rhombohedral Br12 La7 Os1 (#148) | r2SCAN+rVV10 | unit cell volume (hexagonal axes, Z = 3): 2119 Å³
tetragonal As2 Cs1 Zn2 (#139) | r2SCAN meta-GGA | unit cell volume: 256.6 Å³ | number of formula units Z: 2
Li3LaSe3 (R-3) | r2SCAN meta-GGA | cell volume (hexagonal axes, Z = 6): 1014 Å³
orthorhombic Ag1 Pu1 S4 Y1 (#74) | r2SCAN+rVV10 | cell volume (28 atoms): 700.3 Å³
Cs2CdTe2 (Ibam) | DFT (PBE) | cell volume V: 950.8 Å³ | number of formula units Z: 4
monoclinic Mo1 Ru1 (#12) | r2SCAN meta-GGA | unit cell volume: 116.6 Å³ | number of formula units Z: 4
rock-salt silver(I) chloride | DFT (PBE) | volume of the unit cell: 177.6 Å³ | number of atoms in the cell: 8
orthorhombic Ag1 Cu2 Na3 O6 (#47) | r2SCAN+rVV10 | unit cell volume: 140.2 Å³ | number of atoms in the cell: 12
Tl2TiF6 (P-3m1) | DFT (PBEsol) | conventional cell volume (Z = 1): 143.4 Å³
tetragonal ordered AlP0.5As0.5 (#115) | PET-OMAD-S+D3(BJ) (machine-learned potential) | unit-cell volume (4 atoms): 84.23 Å³ | volume per atom: 21.06 Å³
orthorhombic Fe1 N1 Ni4 (#65) | r2SCAN meta-GGA | cell volume: 247.0 Å³ | number of formula units Z: 4
LiZn2GaSe4 (I-42m) | DFT (PBEsol) | conventional cell volume: 363.3 Å³ | number of atoms in the cell: 16